crystal  space group  case  theory  computed VBM–CBM gap [eV]
Ag0.1Cu0.9InTe2  I-42d  disordered solid solution  hybrid DFT (HSE06)  1.0